Sr3Cu2O5 in #71; PBEsol+DMFT (remark: doubtful: the run may have ended in a false, metastable or unconverged electronic or spin state); largest lasting moment of a d shell in the paramagnet: 0.468 μB; largest instantaneous moment of a d shell: 0.846 μB; mass enhancement of the quasiparticles: 4.092
α-Ti in P63/mmc, +4.5% shear strain between [11-20] and [1-100]; PET-OMat-S (machine-learned potential); lowest optical phonon at the zone centre (negative if imaginary): 114.6 cm⁻¹
Mn3WN4 in #31; r²SCAN; bulk modulus: 130 GPa
AgBSe2 in C2/c; r2SCAN+rVV10; hole density of states mass: 1.2 m_e; effective density of valence states at 300 K: 3.5e+19 per cm³; distance to the next valence band: 0.74 eV
Pb4ZrTi3O12 in I4mm; r²SCAN (remark: signs depend on the cell's orientation); electrons' part of the Pockels coefficient (r51): -1.82 pm/V; electrons' part of the Pockels coefficient (r13): -1.73 pm/V; electrons' part of the Pockels coefficient (r33): 0.07 pm/V
Ti3Zr in #187; r2SCAN-L; formation energy: 0.06 eV per atom
SrAuCd in Pnma; r²SCAN; interband ε2 (0.5 eV): 65; interband ε2 (0.75 eV): 44; interband ε2 (1 eV): 31; interband ε2 (1.25 eV): 22; interband ε2 (1.5 eV): 17; interband ε2 (2 eV): 15
TiRuGe in #46, Ru-99 Moessbauer spectrometry; r²SCAN; mean isomer shift against Ru metal: -0.31 mm/s
P-4m2 AlGaAs2(001) [zincblende (100)] on Pnnm RuP2(101); r2SCAN+rVV10; work of separation: 1.76 J/m²; shortest distance across: 2.28 Å; interface dipole: -0.517 eV
MgSn5Si4Se12 in #149; r2SCAN+rVV10; net magnetic moment: 0.00 μB per atom
Fe3CoPtNi7 in #47; EAM (force field); shear modulus (Hill average): 63.11 GPa; Young's modulus (Hill average): 168.2 GPa; Poisson's ratio (Hill average): 0.333; longitudinal speed of sound in a polycrystal: 4.963 km/s; transverse speed of sound in a polycrystal: 2.485 km/s; elastic Debye temperature: 370.1 K
La2Cu2Ag in #65; r²SCAN; states at the Fermi level: 0.66 per eV per atom
TaO(AsO4) in P4/n, at 600 K; r²SCAN; cubic forces at classical thermal displacements percent of harmonic: 20; four phonon percent of heat carrying phonons scattering: 11; tunnelling percent of conductivity: 9
Pb3Mg3(TeO6)(PO4)2 in P321; r²SCAN; strongest Raman line: 90 cm-1; strongest Raman line percent of area: 26; strongest Raman line efficiency: 100 ×10⁻⁹ per cm per sr; total Raman efficiency: 400 ×10⁻⁹ per cm per sr; mean electronic permittivity: 3.42
P2S7 in #2; r2SCAN and r2SCAN+rVV10; electronic permittivity: 5.11; ionic permittivity: 1.04; refractive index: 2.26; birefringence: 0.361; reflectance below the gap: 0.149; electronic polarisability: 29.6 Å³ per formula unit
FeAl2 in #70, T = 300 K; r²SCAN; frequency below which heat is carried (50%): 134 cm-1; frequency below which heat is carried (90%): 270 cm-1